First-principles data

At the r2SCAN+rVV10 level, tetragonal TiRb$_{2}$Cl$_{5}$F [I4mm] shows an effective hole mass parallel to the ab plane of 2.0 m0 and a c-axis hole effective mass of 1.8 m0.

At the r²SCAN level, monoclinic BiCa$_{2}$SbO$_{6}$ [P2$_{1}$/m] shows a hole effective mass along the b axis of 0.47 m0, a m$_{h}$ at 17° to [001] of 1.6 m0 and a hole eff. mass (17° from bc-plane normal) of 3.4 m0.

At the r2SCAN+rVV10 level, trigonal RuLiKCl$_{6}$ [P$\bar{3}$1c] shows an effective hole mass parallel to the ab plane of 9.5 m0 and a c-axis hole effective mass of 17 m0.

According to r²SCAN, monoclinic NbIrSr$_{2}$O$_{6}$ [C2/m] has a c-axis hole effective mass of 1.7 m0, a hole effective mass along the b axis of 1.8 m0 and a m$_{h}$* (⊥ bc plane) of 4.0 m0.

At the r²SCAN level, rhombohedral CaPuB$_{2}$O$_{6}$ [R$\bar{3}$] shows an effective hole mass parallel to the ab plane of 6.6 m0.

At the r2SCAN+U+rVV10 level, tetragonal MoF$_{4}$ [P4$_{2}$/mnm] shows a c-axis hole effective mass of 22 m0.

According to r²SCAN, Li2PbSnSeS3 [Cm] has a m$_{h}$ at 17° to [001] of 0.46 m0, a hole effective mass along the b axis of 0.71 m0 and a hole eff. mass (17° from bc-plane normal) of 1.8 m0.

According to r2SCAN+rVV10, CsLiLaCl5 [C2/c] has a hole eff. mass (4° from bc-plane normal) of 5.5 m0 and a hole effective mass along the b axis of 19 m0.

At the r2SCAN+rVV10 level, BaCu2Te2 [I4/mmm] shows an effective hole mass parallel to the ab plane of 1.4 m0 and a c-axis hole effective mass of 0.19 m0.

According to r2SCAN+rVV10, triclinic C$_{32}$H$_{28}$N$_{2}$S$_{4}$ [P$\bar{1}$] has a hole eff. mass (10° from bc-plane normal) of 8.2 m0 and a hole effective mass at 7° from [011] of 12 m0.

At the r²SCAN level, Zn3BeSe4 [I-42m] shows an effective hole mass parallel to the ab plane of 0.65 m0 and a c-axis hole effective mass of 0.64 m0.

According to r²SCAN, CsAlF4 [I4/mcm] has an effective hole mass parallel to the ab plane of 17 m0 and a c-axis hole effective mass of 39 m0.

According to r2SCAN+rVV10, C4H8Cd3N6O10S2 [P21/c] has a hole effective mass along the b axis of 11 m0, a c-axis hole effective mass of 11 m0 and a m$_{h}$* (⊥ bc plane) of 44 m0.

At the r²SCAN level, tetragonal YLaO$_{2}$Te [I4mm] shows an effective hole mass parallel to the ab plane of 0.38 m0 and a c-axis hole effective mass of 3.7 m0.

At the r2SCAN+rVV10 level, orthorhombic C$_{15}$H$_{13}$Cl$_{4}$N$_{3}$Zn [Imm2] shows a m$_{h}$* (∥ a) of 0.50 m0.

According to r2SCAN+U, triclinic V$_{5}$Pr$_{4}$Si$_{4}$O$_{22}$ [P$\bar{1}$] has a hole effective mass at 13° from [1$\bar{1}$0] of 1.6 m0 and a hole effective mass at 3° from [110] of 2.0 m0.